DFT results

compound & symmetry & case & functional & maximum p-type thermoelectric figure of merit at 600 K (κ_L scaled from 300 K) \\
\hline
Cu₂GaAlS₄ & I-4 & - & derived from AMSET without the carriers' screening of phonons (r2SCAN's bands fitted to HSE06's, with spin-orbit coupling), and from the phonons' Boltzmann equation (r2SCAN+rVV10) & 0.227 \\
CsTe₄Se₂ & P1 & - & derived from AMSET without the carriers' screening of phonons (r2SCAN's bands fitted to HSE06's, with spin-orbit coupling), and from the phonons' Boltzmann equation (r2SCAN+rVV10) & 0.375 \\
NaCuIn₂Te₄ & I-4 & temperature: 300 & derived from AMSET without the carriers' screening of phonons (r2SCAN's bands fitted to HSE06's, with spin-orbit coupling), and from the phonons' Boltzmann equation (r2SCAN) & 0.74 \\